formula	symmetry	system	method	result
tetragonal double perovskite Sr₂GaSbO₆	-	point defect Fe_{Ga}	r²SCAN with HSE06 band edges	(2+/+) charge transition level below the CBM 2.39 eV; (+/0) charge transition level above the VBM 1.04 eV; donor ionization energy (+/0) 2.19 eV
Ba₄TiN₄	P-1, no. 2	point defect Si_{N}, site 2i at 0.08 0.64 0.14	r²SCAN with HSE06 band edges	(3+/2+) charge transition level below the CBM 1.65 eV; (2+/+) charge transition level above the VBM 0.71 eV; (2+/+) charge transition level below the CBM 0.96 eV